Calculated properties

- rhombohedral Y2FeB (R3m, rhombohedral): r2SCAN+rVV10 formation energy relative to the convex hull 126 meV per atom, E_coh 5.11 eV/atom, total density of states (TDOS) at E_F 0.59 per eV per atom, Sommerfeld constant without mass enhancement 5.52 mJ/(mol K²), mass per unit volume 5.00 g/cm3
- Zr2NiSbP (P63/mmc): PBEsol+DMFT γ 7.335 mJ/(mol K²)
- hexagonal LaMn6Ga2Sn4 (P6/mmm, hexagonal): DFT (r2SCAN) formation energy relative to the convex hull 56 meV per atom, E_coh 3.46 eV/atom, total density of states (TDOS) at E_F 0.42 per eV per atom, Sommerfeld constant without mass enhancement 13.0 mJ/(mol K²), mass per unit volume 7.26 g/cm3, spin-orbit-corrected formation energy per atom -0.223 eV/atom
- monoclinic Y2C2F (C2/c, monoclinic): DFT (r2SCAN) formation energy relative to the convex hull 105 meV per atom, E_coh 6.35 eV/atom, total density of states (TDOS) at E_F 0.24 per eV per atom, Sommerfeld constant without mass enhancement 2.85 mJ/(mol K²), mass per unit volume 4.59 g/cm3